We ran r2SCAN+D3(BJ) on P2Te (space group P21/m) and found that its volume of the conventional unit cell is 143.2 Å³ and its number of formula units Z is 2. When tetragonal Mn₁₀FeCoNi₈ (space group I4/m, No. 87) is calculated with DFT (r2SCAN), the unit cell volume is 491.8 Å³ and the number of formula units Z is 2. We ran SG4 on Zr3Nb3N4 (space group R32) and found that its volume of the unit cell (hexagonal axes) is 390.9 Å³ and its number of formula units Z is 3. When SrAgLiSi2 (space group I-4m2) is calculated with hybrid DFT (HSE06), the volume of the conventional unit cell is 201.7 Å³ and the number of atoms in the cell is 10. When tetragonal Li₆SiWS₈ (space group P4̄2m, No. 111) is calculated with PET-MAD-S 1.6 (machine-learned potential), the cell volume V is 425.7 Å³ and the number of atoms in the cell is 16. We ran r2SCAN+D3(BJ) on rhombohedral BiInSe₂Te (space group R3̄m, No. 166) and found that its cell volume V (hexagonal axes) is 872.1 Å³ and its number of formula units Z is 6. When tetragonal ScMgSi (space group I4/mmm, No. 139) is calculated with DFT (r2SCAN), the cell volume is 230.4 Å³, the number of atoms in the cell is 12 and the volume per atom is 19.20 Å³. We ran MACE-MPA-0 (machine-learned potential) on orthorhombic Ta₄Au (space group Fmmm, No. 69) and found that its unit cell volume (Z = 4) is 363.0 Å³. When Au (space group Im-3m) is calculated with DFT (LDA), the cell volume is 33.11 Å³ and the number of atoms in the cell is 2. We ran r2SCAN+rVV10 on monoclinic AsSe₂ (space group P2₁, No. 4) and found that its conventional cell volume (24 atoms) is 615.1 Å³. When triclinic Pb₃HgTe₄ (space group P1, No. 1) is calculated with DFT (r2SCAN), the unit cell volume is 556.5 Å³, the number of atoms in the cell is 16 and the volume per atom is 34.78 Å³. When Rb3RhO4 (space group I4/mmm) is calculated with DFT (PBEsol), the conventional cell volume (Z = 2) is 307.3 Å³. We ran WC on cubic Li₄HF₃ (space group Pm3̄m, No. 221) and found that its volume of the unit cell is 65.45 Å³ and its number of atoms in the cell is 8. When orthorhombic FeCo₄ (space group Immm, No. 71) is calculated with MEAM (force field), the unit cell volume is 112.5 Å³ and the number of formula units Z is 2. When tetragonal Fe₁₄GaSi (space group P4/mmm, No. 123) is calculated with DFT (r2SCAN), the unit cell volume is 191.5 Å³, the number of atoms in the cell is 16 and the volume per atom is 11.97 Å³. We ran DFT (PBEsol) on tetragonal Sr₅Si₃ (space group I4/mcm, No. 140) and found that its unit cell volume (32 atoms) is 994.8 Å³ and its volume per atom is 31.09 Å³. When Hg2SnPbP4 (space group I-4) is calculated with r2SCANh, the volume of the conventional unit cell (Z = 2) is 415.5 Å³ and the volume per atom is 25.97 Å³. When rhombohedral Bi₃Te₄ (space group R3̄m, No. 166) is calculated with rev-vdW-DF2, the unit-cell volume (hexagonal axes) is 724.9 Å³ and the number of formula units Z is 3. We ran DFT (r2SCAN) on tetragonal Sr₂GaSbO₆ (space group P4/mmm, No. 123) and found that its conventional cell volume is 123.7 Å³ and its number of formula units Z is 1. When monoclinic MnFe₂PdCo₂ (space group P2/m, No. 10) is calculated with DFT (PBEsol), the cell volume (Z = 1) is 72.42 Å³. When monoclinic SrCaO₄ (space group P2/c, No. 13) is calculated with SevenNet-0 (machine-learned potential), the volume of the unit cell is 170.2 Å³, the number of formula units Z is 2 and the volume per atom is 14.18 Å³. When tetragonal LiYO2 (space group I41/amd) is calculated with DFT (PBE), the cell volume V is 208.2 Å³, the number of formula units Z is 4 and the volume per atom is 13.01 Å³. We ran MACE-MPA-0 (machine-learned potential) on cubic nickel digermanide (space group Fm3̄m, No. 225) and found that its volume of the unit cell (Z = 4) is 193.5 Å³. When tetragonal Ti₄SnSb (space group I4mm, No. 107) is calculated with DFT (r2SCAN), the cell volume V is 228.5 Å³, the number of atoms in the cell is 12 and the volume per atom is 19.04 Å³.